Simulation summary

crystal	symmetry	theory	remark	result
tetragonal BaAg2Te2	#139	DFT-r2SCAN	-	unit cell volume 296.0 Å³; number of formula units Z 2
orthorhombic CaHSeI	#31	r2SCAN+rVV10	-	unit cell volume (8 atoms) 226.8 Å³
Sc4HfCd5	P4/mmm	DFT-PBEsol	-	cell volume 209.7 Å³; number of formula units Z 1; volume per atom 20.97 Å³
orthorhombic Cu2InGaSe2S2	#42	DFT-r2SCAN	-	unit cell volume (32 atoms) 685.6 Å³
hexagonal ZnTe	#186	MACE-MPA-0+D3(BJ) (machine-learned potential)	-	volume of the conventional unit cell (Z = 4) 229.3 Å³
hcp Sn	#194	SevenNet-0 (machine-learned potential)	-	volume of the unit cell 55.94 Å³; number of atoms in the cell 2
hexagonal Mo2AsSb	#187	DFT-PBEsol	-	unit cell volume 69.71 Å³; number of formula units Z 1
tetragonal NaLi2NpO4	#119	r2SCAN+U	-	conventional cell volume (Z = 2) 183.0 Å³
trigonal VNb2CN2	#164	DFT-r2SCAN	doubtful: a missing or small moment may come from starting with too little spin, or none	volume of the conventional unit cell 61.47 Å³; number of atoms in the cell 6
rhombohedral Li3NbSeTe3	#160	DFT-HSE06	-	cell volume (hexagonal axes) 839.7 Å³; number of formula units Z 3; volume per atom 34.99 Å³
monoclinic La6Ga11TaO28	#5	r2SCAN+rVV10	-	unit cell volume (92 atoms) 1195 Å³
β′-AgZn	-	revTPSS	-	cell volume (Z = 1) 29.58 Å³
monoclinic ScVO3	#9	DFT-r2SCAN	-	volume of the unit cell 215.8 Å³; number of formula units Z 4
hexagonal BeZrB	#187	DFT-r2SCAN	-	conventional cell volume 35.25 Å³; number of atoms in the cell 3
tetragonal SrPdAuAsBi	#129	SevenNet-0 (machine-learned potential)	-	unit cell volume 250.5 Å³; number of formula units Z 2; volume per atom 25.05 Å³
tetragonal Ti6Ga2C	#123	PET-MAD-S 1.6 (machine-learned potential)	-	unit-cell volume (9 atoms) 135.7 Å³
tetragonal Hf2CuGa2	#127	DFT-PBEsol	-	conventional cell volume 167.1 Å³; number of atoms in the cell 10
rhombohedral MnTiCl6	#148	MACE-MPA-0 (machine-learned potential)	-	unit cell volume (hexagonal axes) 578.3 Å³; number of atoms in the cell 24; volume per atom 24.10 Å³
orthorhombic SrLaNiO4	#63	DFT-r2SCAN	-	volume of the conventional unit cell (Z = 4) 359.9 Å³; volume per atom 12.85 Å³
diamond-cubic Ge	#227	LAK	-	cell volume (8 atoms) 194.3 Å³; volume per atom 24.29 Å³
hexagonal GdPtCu3Zn	#187	DFT-r2SCAN	-	unit cell volume 94.98 Å³; number of atoms in the cell 6
orthorhombic In3As2P	#36	SOGGA	-	cell volume 645.9 Å³; number of formula units Z 4
tetragonal Th2Sn	#140	DFT-r2SCAN	-	unit cell volume 375.5 Å³; number of atoms in the cell 12
monoclinic CaBiSbF8	#8	PET-MAD-S 1.6+D3(BJ) (machine-learned potential)	-	unit cell volume (22 atoms) 328.2 Å³